We ran DFT-r2SCAN on Cr₃Fe₃GeAs₂ in P6̄2m and found that its real part ε1 of the complex permittivity for 633 nm light is 6.1 and its dielectric loss factor ε″ at 633 nm wavelength is 16.
When Ag3BrCl3 in P21/m is calculated with r2SCAN+rVV10, the real part ε1 of the complex permittivity for 633 nm light is 0.82 and the dielectric loss factor ε″ at 633 nm wavelength is 0.48.
When PrPdSn in P6̄2m is calculated with DFT-r2SCAN, the real part ε1 of the complex permittivity for 633 nm light is 3.1 and the dielectric loss factor ε″ at 633 nm wavelength is 19.
When Sc₅Pt₄Ge₆ in Immm is calculated with DFT-r2SCAN, the real part ε1 of the complex permittivity for 633 nm light is 11 and the dielectric loss factor ε″ at 633 nm wavelength is 20.
When Y₂Co₃Si in P6₃/mmc is calculated with DFT-r2SCAN, the real part ε1 of the complex permittivity for 633 nm light is -1.0 and the dielectric loss factor ε″ at 633 nm wavelength is 25.
We ran DFT-r2SCAN on BaScV₂O₈ in P3̄m1 and found that its real part ε1 of the complex permittivity for 633 nm light is 3.4 and its dielectric loss factor ε″ at 633 nm wavelength is 0.14.
When Ti₂TaC₂ in C2/c is calculated with DFT-r2SCAN, the real part ε1 of the complex permittivity for 633 nm light is 3.9 and the dielectric loss factor ε″ at 633 nm wavelength is 20.
When CuInZrTe2Se in Cmcm is calculated with r2SCAN+rVV10, the real part ε1 of the complex permittivity for 633 nm light is 13 and the dielectric loss factor ε″ at 633 nm wavelength is 19.
When LaZnSn₂ in P4/nmm is calculated with DFT-r2SCAN, the real part ε1 of the complex permittivity for 633 nm light is 3.5 and the dielectric loss factor ε″ at 633 nm wavelength is 21.
When HfPdZn₁₁ in C2/m is calculated with DFT-r2SCAN, the real part ε1 of the complex permittivity for 633 nm light is -3.7 and the dielectric loss factor ε″ at 633 nm wavelength is 21.
When TiNi₁₅Sn₄ in P4/mmm is calculated with DFT-r2SCAN, the real part ε1 of the complex permittivity for 633 nm light is -12 and the dielectric loss factor ε″ at 633 nm wavelength is 23.
When Cu6Zn2Si in C2/m is calculated with DFT-r2SCAN, the real part ε1 of the complex permittivity for 633 nm light is -13 and the dielectric loss factor ε″ at 633 nm wavelength is 11.